Computed values

## SrLaInO4 [Pca21]
DFT (r2SCAN) results
electron Frohlich coupling: 1.96
electron polaron binding: 119 meV
electron polaron mass: 0.64 m_e

## Sr2TiMoO6 [Fm-3m]
r²SCAN+SOC results
density of states within about 0.2 eV of the Fermi level: 0.333 states/eV per atom

## IrNiCu2 [C2/m], -2% biaxial strain in the (100) plane
DFT (r2SCAN) results
remark: doubtful
energy relative to the unstrained cell: 15.15 meV/atom

## Ta3Pt [Pm-3n]
DFT (r2SCAN) results
states at the Fermi level per eV per atom of its element (Ta 5d): 1.27
states at the Fermi level per eV per atom of its element (Pt 5d): 0.60